AlB3P2Sb2 (Cmm2, no. 35), at 3 GPa by DFT (PBEsol) => lowest optical phonon at the zone centre (negative if imaginary) 94.37 cm⁻¹
Cr4N (I41md, no. 109) by r2SCAN meta-GGA => field gradient Vzz (N) -1.12 ×10²¹ V/m², field gradient's asymmetry (N) 0.16, quadrupole coupling size (N) 0.551 MHz, highest NQR line (N) 0.436 MHz
Cu2HgGeTe2Se2 (C2, no. 5), fluorine substitutional on selenium (F_Se), defect formation energy minimized over growth conditions by r2SCAN+rVV10 with HSE06 band edges => formation energy with Fermi level at valence band top (charge +1) 1.08 eV, formation energy with Fermi level at valence band top (charge -1) 1.65 eV, formation energy with Fermi level at valence band top (charge -2) 2.58 eV
TiV2Fe (Immm, no. 71) by r2SCAN meta-GGA => mean interband ε2 from 800 to 2500 nm 34
K4ZnAs2 (R-3m, no. 166), lithium substitutional on zinc (Li_Zn), defect formation energy minimized over growth conditions by r2SCAN+rVV10 with HSE06 band edges (remark: further charges may be stable) => formation energy with Fermi level in mid gap 0.58 eV
AgZnVO4 (I-4, no. 82), (100) facet, 10.1 Å thin film by HISS (remark: doubtful: it includes the strain energy of another functional's geometry) => surface energy 0.5 J/m2
Ca3Pd4P4 (Pmmm) by r2SCAN meta-GGA => bulk modulus 104 GPa
LaBe16AlSb4O28 (P1) by a learned potential, on a structure that the potential relaxed and DFT didn't => volume by a learned potential, on a structure that it relaxed and DFT didn't 8.98 Å³ per atom, formation energy by a learned potential, on a structure that it relaxed and DFT didn't -2.746 eV per atom, energy above rivals by a learned potential, on a structure that it relaxed and DFT didn't 79 meV per atom
Co(ClO4)2 (R-3, no. 148) by r2SCAN+rVV10 => gap slope with pressure 1.1 meV/GPa, calculated gap slope with log volume -0.03 eV, calculated least direct gap slope with log volume 0.18 eV, log moment slope with log volume 0.00, hydrostatic bulk modulus 23.4 GPa
MgAg6In5 (C2/m, no. 12) by r2SCAN meta-GGA => formation energy 0.0 eV/atom
TiSnTeSSe2 (P1) by MACE-MPA-0 (machine-learned potential) => volume 32 Å³/atom
MoS2(0001) (R3m) deposited on InSe(0001) (R3m) by r2SCAN+rVV10 => work of separation 0.27 J/m², shortest distance across 3.40 Å, interface dipole 0.01 eV
Zr5C4O (R-3m, no. 166) by DFT (PBEsol) => lowest optical phonon at the zone centre (negative if imaginary) 89.96 cm⁻¹
ScPdSb(110) (F-43m)/HgCdO2(100) (C2/m) stack by r2SCAN+rVV10 with HSE06 band edges => valence offset (film less substrate) 1.83 eV, conduction offset (film less substrate) 0.383 eV
Sr2MgPt4As3 (P-4m2, no. 115) by r2SCAN meta-GGA => permittivity at 633 nm (ε1) -1.9, permittivity at 633 nm (ε2) 13
W2MoTe4Se2 (P-6m2, no. 187) by r2SCAN+rVV10 => electrons per atom (filled shells, Te 5p) 4.1, band centre from the valence band top (filled shells, Te 5p) -3.28 eV, electrons per atom (filled shells, Se 4p) 4.2, band centre from the valence band top (filled shells, Se 4p) -3.83 eV